Simulation summary

SrNi2TeO6 [R3] | r²SCAN+U | ratio of bulk to shear moduli (K/G) 2.28 | longitudinal wave velocity 6.06 km s⁻¹ | shear wave velocity 3.19 km s⁻¹ | average acoustic velocity 3.56 km s⁻¹ | Debye temperature (ΘD) 463 K | minimum lattice thermal conductivity κ_min 1.3 W/m·K
Ba2LuIrO6 [Fm-3m] | r2SCAN meta-GGA | ratio of bulk to shear moduli (K/G) 1.86 | longitudinal wave velocity 5.62 km s⁻¹ | shear wave velocity 3.15 km s⁻¹ | average acoustic velocity 3.50 km s⁻¹ | Debye temperature (ΘD) 430 K | minimum lattice thermal conductivity κ_min 1.1 W/m·K